Formula & Symmetry & Theory & Result \\
\hline
MgHgS₂ & Pmc2₁ & GGA-PBEsol & conventional cell volume 191.5 Å³; number of formula units Z 2 \\
tetrasulfur dinitride & P4₂nm & r2SCAN+rVV10 & conventional cell volume 465.6 Å³; number of formula units Z 4 \\
CsCl-type NiGa & - & GGA-PBE & conventional cell volume (2 atoms) 24.88 Å³; volume per atom 12.44 Å³ \\
lithium sulfide & P-3m1 & r2SCAN meta-GGA & conventional cell volume (6 atoms) 85.20 Å³ \\
Mn₃Ga & Pm-3m & r2SCAN meta-GGA & conventional cell volume (Z = 1) 56.52 Å³ \\
Ca₃AsPO₈ & R3m & GGA-PBEsol & conventional cell volume (hexagonal axes, Z = 3) 467.5 Å³ \\
wurtz-stannite Cu₂CdSiS₄ & - & rVV10 & conventional cell volume 317.4 Å³; number of atoms in the cell 16 \\
SnSiSe₄ & I-4 & GGA-PBEsol & conventional cell volume 337.3 Å³; number of formula units Z 2; volume per atom 28.11 Å³ \\